First-principles data

trigonal SnPt4S4Se6 (No. 156) | rev-vdW-DF2 | ΔE_f -0.4 eV/atom
Cs2LiInF6 (Fm-3m) | r2SCAN | ΔE_f -3.0 eV/atom
tetragonal LaRh2Cu4 (No. 139) | r2SCAN | ΔE_f -0.2 eV/atom
zinc-blende BSb | HSE06+D3 | ΔE_f 0.3 eV/atom
CoAl6Pb2 (P-62m) | r2SCAN | ΔE_f 0.1 eV/atom
orthorhombic NaCdSb (No. 62) | r2SCAN+rVV10 | ΔE_f -0.4 eV/atom
orthorhombic Y2AuIn3 (No. 25) | r2SCAN | ΔE_f -0.7 eV/atom
AgPdO2 (C2/m) | r2SCAN | ΔE_f -0.4 eV/atom
Li3AlBi2 (Ibam) | r2SCAN | ΔE_f -0.4 eV/atom
monoclinic Ti2Pd3Sb (No. 12) | r2SCAN | ΔE_f -0.5 eV/atom
tetragonal FeCo4 (No. 87) | r2SCAN-L (remark: doubtful: it includes the strain energy of another functional's geometry) | ΔE_f 0.0 eV/atom
ScNb2Mn9 (C2/m) | r2SCAN | ΔE_f 0.0 eV/atom
monoclinic Cu2SiS3 (No. 9) | PBEsol | ΔE_f -0.5 eV/atom
tetragonal ZrTi2Ag (No. 123) | r2SCAN | ΔE_f 0.0 eV/atom
triclinic DyInI3Br (No. 2) | r2SCAN+rVV10 | ΔE_f -1.3 eV/atom
monoclinic EuGd2Te4 (No. 10) | r2SCAN+rVV10 | ΔE_f -1.7 eV/atom
Ca6Pd3Ag (P21/m) | r2SCAN | ΔE_f -0.5 eV/atom
monoclinic MgZnGe2O6 (No. 15) | rMS-RPBEl (remark: doubtful: it includes the strain energy of another functional's geometry) | ΔE_f -1.7 eV/atom
tetragonal LaAuZn2Ge (No. 107) | PET-OMat-S (machine-learned potential) | ΔE_f -0.6 eV/atom
tetragonal GeBi2S4 (No. 119) | r2SCAN | ΔE_f -0.2 eV/atom
cubic LaY3Se4 (No. 221) | r2SCAN+rVV10 | ΔE_f -2.1 eV/atom
cubic Ti6RhPd (No. 200) | PBEsol | ΔE_f -0.4 eV/atom
monoclinic LuZnF5 (No. 15) | PBE0 | ΔE_f -3.4 eV/atom
orthorhombic MgFeGeO4 (No. 62) | r2SCAN+U | ΔE_f -2.2 eV/atom
Cu2SrGeS4 (I-42m) | PET-OMat-S (machine-learned potential) | ΔE_f -0.8 eV/atom
monoclinic Cu4Hg2PbGeS6Se2 (No. 8) | PBEsol | ΔE_f -0.2 eV/atom
CoPtxSn1−xF6 (x = 0.25) (No. 148), random substitutional alloy | r2SCAN+U | ΔE_f -2.4 eV/atom
Y2PtP2S (Pmm2), no spin | r2SCAN+rVV10 | ΔE_f -1.6 eV/atom
hexagonal Nb4H3Se2S6 (No. 187) | r2SCAN+rVV10 | ΔE_f -1.0 eV/atom
MoSi2-type OsAl2 | vdW-DF2 | ΔE_f -0.6 eV/atom
Ti4SnC2Sb (P-6m2) | r2SCAN | ΔE_f -0.8 eV/atom
tetragonal Zn3P2S8 (No. 118) | r2SCAN | ΔE_f -0.6 eV/atom